First-principles data

Within r2SCAN+rVV10, Hg₅O [P3̄m1] is found to have a net moment of 0.00 μB/formula unit.